Computed values

Calculations on H2OSe (#29) (P = 4.5 GPa) with HSE06+D3 yield a calculated minimum direct energy gap of 3.135 eV.